First-principles data

tetragonal La₂FeCuC (space group P4/mmm) by r2SCAN meta-GGA -> La 5d projected DOS at the Fermi level (states/eV per La atom) 0.78, La 4f projected DOS at the Fermi level (states/eV per La atom) 0.071, Fe 3d projected DOS at the Fermi level (states/eV per Fe atom) 0.50, Cu 3d projected DOS at the Fermi level (states/eV per Cu atom) 0.11, C 2p projected DOS at the Fermi level (states/eV per C atom) 0.087
tetragonal Hf₃Ge₂ (space group P4/mbm), dilute Ti impurity by r2SCAN meta-GGA (remark: it replaces Hf; with a chemical potential of -0.72 eV for the replaced atom) -> E_sol relative to the pure solute element -0.57 eV
tetragonal RaBe₂N₂ (space group I4/mcm) by r2SCAN meta-GGA -> 2p orbital population per N atom (occupied states) 4.5, DOS-weighted average of E − E_VBM over occupied N 2p states -1.93 eV
PdCu2Ga3 (space group Pmc21) by r2SCAN meta-GGA -> density of electronic states at εF 0.23 per eV per atom
In₂AsP(001) contacted by AuGa₂ by r2SCAN meta-GGA -> interface energy 0.49 J/m^2
SrCaLaSbO6 (space group Pc) by r2SCAN meta-GGA (remark: signs depend on the cell's orientation) -> piezoelectric modulus d31 2.0 pC/N, piezoelectric modulus d32 -2.4 pC/N, piezoelectric modulus d33 -0.5 pC/N, piezoelectric modulus d35 2.3 pC/N
cubic ZrO₂(110) covered by TaON(100) by r2SCAN+rVV10 -> work of separation per unit area 1.79 J/m^2, shortest nearest-neighbour distance across the interface 1.79 angstrom, interface dipole potential step ΔV 0.78 eV
monoclinic Hf₂SnSe₆ (space group C2/m), two-dimensional structure, 1L by rVV10 -> cleavage energy Ecl 0.36 J/m^2
non-crystalline aluminum germanium oxide (Ge/(Al+Ge) = 0.41) by r2SCAN+rVV10 (remark: a learned potential made the glass) -> mean Born effective charge of aluminum 2.84 e, mean Born effective charge of germanium 3.38 e, mean Born effective charge of oxygen -1.80 e
monoclinic PdSnSe₃ (space group C2/m), T/K = 300 by r2SCAN+rVV10 -> median velocity of phonons carrying heat along the best-conducting direction 2.0 km s⁻¹, median phonon scattering time for heat-carrying modes in the direction of best heat conduction 13 ps
orthorhombic Ba₃SiS₅ (space group Pnma) by r2SCAN+rVV10 -> energy above hull (E_hull) 0.0 meV/atom, cohesive energy (E_coh) 5.04 eV atom⁻¹, volumetric mass density 4.12 g/cm³; vs lab value: density = 4.04 g/cm³ (X-ray diffraction)
orthorhombic sodium tetrachlorocobaltate(II) (Na₂CoCl₄) (space group Pnma) by HSE06 hybrid DFT -> clamped-ion dielectric permittivity ε(∞) 2.47, refractive index 1.57, double refraction 0.034, normal-incidence reflectivity from ε∞ 0.050, electronic dipole polarizability 13.8 Å³ per formula unit; vs lab value: refractive index = 1.58 (at 589 nm, greatest principal value)
In₀.₆Y₀.₄O₁.₅/GaN interface by r2SCAN with hybrid band edges (remark: a learned potential made the glass) -> hole injection barrier 1.556 eV
orthorhombic InAl₄Sb₅ (space group Imm2), +1.5% (001) biaxial strain by r2SCAN+SOC -> calculated smallest direct gap 1.225 eV
monoclinic disodium disilicate (Na₂Si₂O₅) (space group P2₁/c) by r2SCAN meta-GGA -> energy above hull (E_hull) 0.0 meV/atom, cohesive energy (E_coh) 5.58 eV atom⁻¹, volumetric mass density 2.60 g/cm³; vs lab value: density = 2.56 g/cm³ (β, direct density measurement)
V3Co2Pd2Cu (space group P4/mmm) by GGA-PBEsol -> volumetric mass density 9.24 g/cm³, ΔE vs. competing phases 49 meV/atom, electronic density of states at the Fermi level N(EF) 1.15 per eV per atom
K2NiF4-type Ba₂ZrO₄ by HSE06 hybrid DFT (remark: doubtful) -> average electron effective mass 0.52 m_e
monoclinic Nb₄W₃Mo₄ (space group C2/m) by r2SCAN meta-GGA (remark: metallic, and in good metals electrons carry most of the heat) -> Pugh ratio (K/G) 2.50, longitudinal speed of sound 5.64 km s⁻¹, transverse wave speed cT 2.88 km s⁻¹, mean sound velocity vm 3.22 km s⁻¹, Debye temperature 377 K, lower limit of lattice thermal conductivity 0.98 W/(m K)
orthorhombic Y₃Ag (space group Pnma) by r2SCAN meta-GGA -> bulk resistivity times mean free path along the axis where the product is largest 64.6 ×10⁻¹⁶ Ω m²
hexagonal Au₂In₃ (space group P6₃/mmc) by r2SCAN meta-GGA -> ΔEf -0.30 eV atom⁻¹
rhombohedral InBiS₂ (space group R-3m) by HSE06 hybrid DFT -> calculated E_gap 0.00 eV
monoclinic Cu₂In₂TeS₃ (space group C2), F_S defect, Wyckoff site 4c, atomic coordinates 0.25, 0.73, 0.73 by HSE06 hybrid DFT -> donor level (+1/0) above Ev 1.03 eV, donor ionization energy (+1/0) 0.01 eV
HfSiO₄(100) on top of WSe₂(0001) by r2SCAN+rVV10 with HSE06 band edges -> valence band offset of HfSiO₄ with respect to WSe₂ -3.97 eV, conduction band offset of HfSiO₄ with respect to WSe₂ 1.90 eV
tetragonal Ni₂PdIn (space group P4/mmm) by SCAN -> ΔEf -0.15 eV atom⁻¹